Calculated properties

At the r²SCAN level, NbVFe (Imma) shows an ε2 at 3 eV excluding the intraband (Drude) term of 21 and an ε2 at 5 eV excluding the intraband (Drude) term of 12.

At the r2SCAN+rVV10 level, YAgCuTe3 (P21/m) shows an Ag-site Vzz of -0.87 ×10²¹ V/m², an asymmetry parameter of the electric field gradient at Ag of 0.60, an Y-site Vzz of 2.86 ×10²¹ V/m², an asymmetry parameter of the electric field gradient at Y of 0.80, a Cu-site Vzz of 1.08 ×10²¹ V/m² and an asymmetry parameter of the electric field gradient at Cu of 0.50.

At the r²SCAN level, a (132)-oriented surface of triclinic Rh2Ca13 (P-1) (terminated by Rh2Ca13 over Rh2Ca13) shows a work function φ of 2.88 eV.

According to HSE, a Ta interstitial in wolframite-type TaGaO4 has a (0/−1) level relative to the valence band maximum of 4.43 eV, a (0/−1) level's depth below the conduction band minimum of 0.75 eV, a (−1/−2) level relative to the valence band maximum of 4.95 eV and a (−1/−2) level's depth below the conduction band minimum of 0.23 eV.

At the r²SCAN level, tetragonal NiCaSrBa2 (P4/mmm) shows a Ca-site Vzz of -3.37 ×10²¹ V/m², an asymmetry parameter of the electric field gradient at Ca of 0.00, a modulus of the calcium nuclear quadrupole coupling e²Qq/h of 3.32 MHz and a position of the highest-frequency peak in the calcium NQR spectrum of 0.712 MHz.

At the GGA-PBEsol level, a neutral P monovacancy (site 4 of 8) in monoclinic ordered Ta0.375Nb0.625P (Cm) (32-atom host supercell) shows an electronic DOS in a window of about ±0.4 eV centered on the Fermi energy of 0.340 states/eV per atom.

At the HSE level, Pb at the Bi position in tetragonal zircon VBiO4 shows a (+1/−1) level relative to the valence band maximum of 0.97 eV and a (+1/−1) level's depth below the conduction band minimum of 2.78 eV.

According to r²SCAN, trigonal Al3Ca3SbSi2O14 (P321) (remark: signs depend on the cell's orientation) has a second-harmonic generation coefficient d11 of -0.93 pm/V.

At the r2SCAN+rVV10 level, Ca4PtBiO (I4mm) shows a resistivity–mean free path product along the worst axis of 130 ×10⁻¹⁶ Ω m².

At the HSE12 level, a (001)-oriented surface of orthorhombic CdPb2S3 (Cmcm) (11.7 Å thick layer) shows a surface electron affinity χ of 2.90 eV.

At the r²SCAN level, CaCu5-type GdFe5 (P6/mmm) shows an unscreened intraband plasma energy of 4.23 eV, a minimum principal-axis bare plasma energy ħω_p,min of 4.12 eV, a lowest plasmon energy of 8.63 eV, a LSPR quality factor −ε′/ε″ (λ = 633 nm) of 0.02, an αs (opaque sample) of 42 % and a luminous transmittance T_lum for a 10 nm thin film of 24 %.

According to r2SCAN+rVV10 shifted to the HSE06 gap, BiIn2AlSe6 (C2/c) has a refractive index at 589 nm in a direction 36° from the a axis of 3.10, a RI at 589 nm (along b) of 3.27 and a 589 nm refractive index for polarization 14° off the c-axis of 3.45.

At the r²SCAN level, tetragonal Rh3NiTi8 (P4/mmm) shows a reflectivity (450 nm) of 53 %, a reflectivity (550 nm) of 63 %, a reflectivity (633 nm) of 60 % and a reflectivity (650 nm) of 59 %.

At the r²SCAN level, tetragonal GaNiSi (P4/nmm) shows an average Bader volume of Ni of 14.0 Å3, an average Bader volume of Ga of 14.3 Å3 and an average Bader volume of Si of 13.1 Å3.

According to r2SCAN+rVV10 with HSE06 band edges, P42/mnm RuO2(110) on Fm-3m SnF3(100) (remark: this method failed a lab check: a barrier's change between two metals on one substrate) has an electron injection barrier of 2.34 eV and a hole injection barrier of 1.63 eV.

At the r²SCAN level, tetragonal Cr2VSi (P4_2/mmc) shows a total magnetic moment per atom of 0.00 Bohr magnetons per atom.

At the r²SCAN level, PdRhTeO6 (P-31c) shows a volume scaling exponent of the magnetic moment of 2.46 and a B of 144 GPa.

According to r²SCAN, cubic AgNi6Sc12 (Im-3) has a site-projected magnetic moment of Sc of 0.09 μ_B, a site-projected magnetic moment of Ni of 0.04 μ_B and a site-projected magnetic moment of Ag of 0.10 μ_B.

According to r2SCAN+rVV10, Mn at the Ge position (site 5 of 7) in monoclinic Ge7C5 (Cm) (1-in-21 replacement) has an electronic DOS in a window of about ±0.4 eV centered on the Fermi energy of 0.157 states/eV per atom, a spin polarization near EF of 11.92 %, a total magnetic moment per cell of 4.033 μ_B and a highest spin magnetic moment among all atomic sites of 3.289 μ_B.

According to r²SCAN, La7Pt2Ag2 (Imm2) has a formation energy per atom of -0.56 eV per atom.

According to r2SCAN+rVV10, monoclinic Bi4In2MgBa2 (C2/m) has an optical absorption per unit volume of a small spherical particle in water between 400 and 700 nm of 12 μm²/μm³ and an optical absorption per unit volume of a small spherical particle in water between 700 and 1350 nm of 6.6 μm²/μm³.

According to r²SCAN, tetragonal CuPt3Sr2Si4 (P-4m2) (remark: metallic, and in good metals electrons carry most of the heat) has a B/G of 2.45, a longitudinal sound velocity of 4.64 km s⁻¹, a S-wave velocity VS of 2.39 km s⁻¹, an average speed of sound of 2.67 km s⁻¹, a Debye temp. of 303 K and a minimum lattice thermal conductivity κ_min of 0.76 W m⁻¹ K⁻¹.

According to HSE, monoclinic Mg2Ge3O8 (C2/m) has an average volume per atom of 10.3 Å³ per atom.

According to r²SCAN, Sr3Cu2Ge4 (C2/m) has a Sr-4d N(EF) per eV per Sr atom of 0.43, a Cu-3d N(EF) per eV per Cu atom of 0.15, a Ge-4s N(EF) per eV per Ge atom of 0.017 and a Ge-4p N(EF) per eV per Ge atom of 0.43.

According to r2SCAN+rVV10, C13H8BrNO3S (P-1) has an E_above_hull of 414 meV per atom, a cohesive energy per atom of 5.10 eV per atom and a density ρ of 1.87 g/cc.

At the GGA-PBEsol level, cubic Sn2Rh (Fm-3m) shows a formation energy per atom of -0.45 eV per atom.

At the r²SCAN level, rhombohedral ordered Mg0.5Cd0.5O (R-3m) shows a Fröhlich α for holes of 3.4 and a Fröhlich coupling constant αe of 1.2.

In the lab, Rh2MnGe (Fm-3m) shows a saturation moment per atom of 1.16 μB (L2_1 Heusler). According to HSE06+D3, Heusler Rh2MnGe (Fm-3m) has a total magnetic moment per atom of 1.26 Bohr magnetons per atom.

According to r2SCAN+rVV10, triclinic RuAg2SrCl8 (P-1) has an E_above_hull of 51 meV per atom, a cohesive energy per atom of 3.37 eV per atom and a density ρ of 3.99 g/cc.

At the HSE level, rhombohedral InYS2 (R-3m) shows a computed bandgap energy of 1.54 eV.

At the r2SCAN with spin–orbit coupling level, monoclinic HgAg2CeCl8 (P2/m) shows a spin-splitting energy ΔE (VB) of 0.00 meV, a k-linear spin-splitting coefficient of the valence band of 0.00 eV Å, a conduction-electron spin splitting of 0.00 meV and a spin-splitting parameter α of the conduction band of 0.00 eV Å.

According to r²SCAN, tetragonal Sn8MgSr2 (P4/mmm) has a Drude plasma frequency of 5.69 eV, a root-mean-square Fermi velocity of 8.43 ×10⁵ m/s and a product of electrical resistivity ρ and carrier mean free path λ of 13.9 ×10⁻¹⁶ Ω m².